DFT results

| formula | space group | functional | result |
|---|---|---|---|
| Mn8Ru | No. 139 | r²SCAN | unscreened Drude plasma frequency ħω_p 2.52 eV; smallest eigenvalue of the unscreened plasma frequency tensor 1.75 eV; first (lowest) plasmon energy 12.54 eV; percentage of solar radiation absorbed by an opaque slab 42 %; fraction of daylight transmitted by a 10-nm-thick film 17 %; width of the hyperbolic region 0.00 eV |
| Nb2AlB6 | P6/mmm | r²SCAN | unscreened Drude plasma frequency ħω_p 5.75 eV; smallest eigenvalue of the unscreened plasma frequency tensor 5.37 eV; −ε′/ε″ (633 nm) 0.08; percentage of solar radiation absorbed by an opaque slab 39 %; fraction of daylight transmitted by a 10-nm-thick film 21 %; width of the hyperbolic region 0.00 eV |